[MACE-MPA-0 (machine-learned potential)] Sn4CSi3 (Amm2): cell volume V (16 atoms) = 393.7 Å³, volume per atom = 24.60 Å³
[r2SCAN+U] CaFe2O4 (monocalcium ferrite) (P2_1/m, no. 11): conventional cell volume (14 atoms) = 171.2 Å³
[r2SCAN meta-GGA] FeCo3Ni3 (P6_3/m, no. 176): volume of the conventional unit cell = 150.0 Å³, number of formula units Z = 2
[DFT (PBE)] Ag3SrNb3O10 (Fmm2): unit-cell volume = 964.2 Å³, number of formula units Z = 4
[r2SCAN+D3(BJ)] Hg3Bi2S2Cl8 (C2/m, no. 12): conventional cell volume = 799.4 Å³, number of formula units Z = 2
[DFT (PBE)] ScTa2W3Pt2 (P4/mmm, no. 123): volume of the unit cell = 138.1 Å³, number of atoms in the cell = 8
[r2SCAN meta-GGA] Ca3PuS4 (P4/mmm, no. 123): conventional cell volume (8 atoms) = 185.0 Å³
[r2SCAN meta-GGA] K5NpO6 (C2/m): unit-cell volume = 430.1 Å³, number of atoms in the cell = 24
[rigid-ion Morse (force field)] magnesium metasilicate perovskite: volume of the unit cell = 173.7 Å³, number of formula units Z = 4
[r2SCAN-L] CaCuGa2Ge (I4mm, no. 107): unit cell volume (10 atoms) = 184.6 Å³, volume per atom = 18.46 Å³
[r2SCAN meta-GGA] PdAgZn5 (Imma, no. 74): unit cell volume = 433.2 Å³, number of atoms in the cell = 28
[r2SCAN meta-GGA] Ti2CrCoPt2Al2 (P-4m2): volume of the unit cell = 111.6 Å³, number of atoms in the cell = 8
[vdW-DF3-opt2] HgPb2Br4 (C2/m, no. 12): unit-cell volume = 513.7 Å³, number of formula units Z = 2
[PET-OMAD-S (machine-learned potential)] HfZrTi2Ge4Si4 (C2, no. 5): cell volume V (24 atoms) = 378.2 Å³
[r2SCAN+rVV10] YTaO4 (yttrium orthotantalate) (Pmn2_1, no. 31): unit cell volume = 149.6 Å³, number of formula units Z = 2
[r2SCAN meta-GGA] Rh2NiSb (P4/mmm): conventional cell volume = 57.76 Å³, number of atoms in the cell = 4, volume per atom = 14.44 Å³
[HSE06 hybrid DFT] CsNaLiTaS4 (I-4, no. 82): unit cell volume = 449.4 Å³, number of formula units Z = 2
[r2SCAN meta-GGA] CuZn2GaS4 (I-42m, no. 121): volume of the unit cell = 305.1 Å³, number of formula units Z = 2, volume per atom = 19.07 Å³
[MACE-MPA-0 (machine-learned potential)] cadmium dolomite (CdMgC2O6): volume of the unit cell (hexagonal axes) = 322.2 Å³, number of atoms in the cell = 30
[r2SCAN+rVV10] Zn(C4H6N2)(HPO3) (P21/c): unit-cell volume (Z = 4) = 753.8 Å³
[r2SCAN meta-GGA] Ta2Ir5Mn (Amm2, no. 38): volume of the conventional unit cell = 238.1 Å³, number of atoms in the cell = 16
[GFN1-xTB (tight binding)] CGe13Si2 (P3m1): unit cell volume = 361.2 Å³, number of formula units Z = 1
[revTPSS] sulvanite copper niobium selenide: volume of the conventional unit cell (8 atoms) = 176.7 Å³
[DFT (PBEsol)] Ca3Sc2Os (P4/mmm): unit cell volume (6 atoms) = 164.5 Å³